SrAuGa2Sn (Imm2) by r²SCAN => principal component of the electric field gradient at the strontium site 3.17 ×10²¹ V/m², Sr quadrupolar asymmetry parameter ηQ 0.29, magnitude of the Sr quadrupole coupling constant 23.4 MHz, maximum strontium nuclear quadrupole resonance (NQR) frequency 3.87 MHz, principal component of the electric field gradient at the tin site -11.0 ×10²¹ V/m², Sn quadrupolar asymmetry parameter ηQ 0.21
Ag2InAlSe4 (silver indium aluminum selenide) (I-4, tetragonal), silicon at the aluminum position, growth conditions most conducive to defect formation by r2SCAN+rVV10 with HSE06 band edges => formation energy E_f of the defect with charge +1 for a Fermi level at the top of the valence band -0.33 eV, formation energy E_f of the defect with charge 0 for a Fermi level at the top of the valence band 1.25 eV, formation energy E_f of the defect with charge -1 for a Fermi level at the top of the valence band 3.47 eV
BaPtIn2Ge (barium platinum indium germanide) (I4mm, tetragonal) by r²SCAN => principal component of the electric field gradient at the barium site 7.92 ×10²¹ V/m², Ba quadrupolar asymmetry parameter ηQ 0.00, magnitude of the Ba quadrupole coupling constant 45.2 MHz, maximum barium nuclear quadrupole resonance (NQR) frequency 22.6 MHz, principal component of the electric field gradient at the indium site 13.3 ×10²¹ V/m², In quadrupolar asymmetry parameter ηQ 0.21
PrSn2 (Cmmm) by r²SCAN => volume 29 Å³/atom